Simulation summary

Ce2BiN (cerium bismuth nitride) [No. 129]
functional: r2SCAN
remark: the magnetic order is undecided
total spin moment: 1.93 μB/formula unit

Y2MgTe4 [Fd-3m]
functional: r2SCAN
total spin moment: 0.00 μB/formula unit

K3Pt2O4 (potassium platinum oxide) [No. 63]
functional: r2SCAN
total spin moment: 1.00 μB/formula unit

Mn2RuAl2Ge (manganese ruthenium aluminum germanide) [No. 123]
functional: r2SCAN
total spin moment: 0.00 μB/formula unit

Pd-Ni compound PdNi [No. 166]
functional: LDA
total spin moment: 0.98 μB/formula unit

YRh3B2 (yttrium rhodium boride) [No. 191]
functional: PBEsol
total spin moment: 0.00 μB/formula unit

YMg10Ag2 [Fmmm]
functional: r2SCAN
total spin moment: 0.00 μB/formula unit

ScTi2In [Cmcm]
functional: r2SCAN
total spin moment: 3.77 μB/formula unit